| Formula | Symmetry | Functional | Result |
|---|---|---|---|
| Fe₂Y₃Ge₃ | Cmcm | r2SCAN meta-GGA | volume of the conventional unit cell 634.9 Å³; number of atoms in the cell 32 |
| Ni₆PtPdCo₆Fe₂ | I4mm | DFT (PBE) | volume of the conventional unit cell (Z = 2) 373.1 Å³ |
| AuMoNb₂ | Fm3̄m | DFT-LDA | volume of the conventional unit cell (16 atoms) 265.1 Å³ |
| Al₂Pt₄PdY | I4/mmm | r2SCAN meta-GGA | volume of the conventional unit cell (16 atoms) 253.4 Å³ |
| manganese(III) oxychloride | P2₁/m | r2SCAN+U+rVV10 | volume of the conventional unit cell 99.60 Å³; number of formula units Z 2 |
| BiNa₆H₂Br | Fm3̄m | r2SCAN+rVV10 | volume of the conventional unit cell 835.2 Å³; number of atoms in the cell 40 |
| Ti(CO3)2 | P21/c | r2SCAN+rVV10 | volume of the conventional unit cell (Z = 2) 194.4 Å³; volume per atom 10.80 Å³ |
| beta-SrBr2 | Fm-3m | DFT-LDA | volume of the conventional unit cell 373.1 Å³; number of formula units Z 4 |